Computed values

Crystal & Space group & Method & Result \\
\hline
NiRh2Al3 & P4/mmm & r2SCAN & volume of the unit cell (Z = 1) 76.50 Å³; volume per atom 12.75 Å³ \\
orthorhombic CoHF3 & Pnma, No. 62 & r2SCAN+U & volume of the unit cell 225.2 Å³; number of atoms in the cell 20 \\
tetragonal LiMg3W2Pd18 & I4mm, No. 107 & HISS & volume of the unit cell 720.2 Å³; number of formula units Z 2 \\
monoclinic K2Na2H4Se3S & Cm, No. 8 & r2SCAN & volume of the unit cell 543.3 Å³; number of formula units Z 2 \\
orthorhombic TiTa2Pt & Ama2, No. 40 & HSE06 & volume of the unit cell 266.4 Å³; number of formula units Z 4 \\
tetragonal TaW2ReAs & P4/nmm, No. 129 & r2SCAN & volume of the unit cell 160.8 Å³; number of atoms in the cell 10 \\
orthorhombic SnSi2 & Imma, No. 74 & RPBE & volume of the unit cell (Z = 4) 303.4 Å³ \\
monoclinic Ge5Si & C2/m, No. 12 & PET-OMAD-S (machine-learned potential) & volume of the unit cell 533.6 Å³; number of atoms in the cell 24 \\